Calculated properties

At the DFT (r2SCAN) level, Rh4Ge3As (Pm) shows a plasma energy ħω_p of 3.43 eV, a square root of the mean-square Fermi velocity of 4.90 ×10⁵ m/s, a figure of merit ρ_0λ of 23.0 ×10⁻¹⁶ Ω m², an ω_p,min of 1.72 eV, a maximum Drude plasma frequency of 5.11 eV and a product of bulk resistivity and mean free path (ρ_0λ) along the optimal axis of 11.3 ×10⁻¹⁶ Ω m².
According to DFT (r2SCAN), PtSiSb (Pbca) (calculated at 300 K) has a lattice contribution to the thermal conductivity parallel to a of 20 W/mK, a lattice thermal conductivity along the b axis of 15 W/mK and a phonon thermal conductivity parallel to c of 12 W/mK.
At the r²SCAN+rVV10 level, WC(11-20) covered by Zr3GeO8(101) (remark: this method missed its lab check) shows a film's static dielectric constant along the surface normal of 26.4.
At the hybrid DFT (HSE06) level, InGe2 (C2/m) shows an average DOS within approximately ±0.4 eV of the Fermi level of 0.401 states/eV per atom.
At the DFT (r2SCAN) level, Pt2NiZr (I4/mmm) shows an enthalpy of formation of -0.87 eV/atom.
At the DFT (r2SCAN) level, Y2In3Sn (Pmm2) shows an abs. cross section per particle volume (small sphere in water, 400–700 nm) of 14 μm²/μm³ and an abs. cross section per particle volume (small sphere in water, 700–1350 nm) of 3.6 μm²/μm³.
According to HSE12s, the (001) surface of Zr2BN (Cmcm) (9.5 Å film) has an average DOS within approximately ±0.2 eV of the Fermi level of 0.364 states/eV per atom.
According to PBEsol with ACBN0's U's, HgLi4S3 (Amm2) has an average p-shell U value of the most electronegative anion from the ACBN0 functional of 5.1 eV.